First-principles data

DFT-r2SCAN run on monoclinic La3Pd4In2 (C2/m) finished: unscreened plasma energy of free electrons = 3.17 eV, least unscreened plasma energy over polarisations = 2.64 eV, lowest plasmon = 11.17 eV, plasmonic quality −ε1/ε2 at 633 nm = 0.32, sunlight absorbed by an opaque piece = 43 %, daylight through a 10 nm film = 38 %
DFT-r2SCAN run on tetragonal Ir2CrGe (I4/mmm) finished: unscreened plasma energy of free electrons = 2.67 eV, least unscreened plasma energy over polarisations = 2.46 eV, lowest plasmon = 23.10 eV, sunlight absorbed by an opaque piece = 43 %, daylight through a 10 nm film = 12 %, width of hyperbolic range = 0.00 eV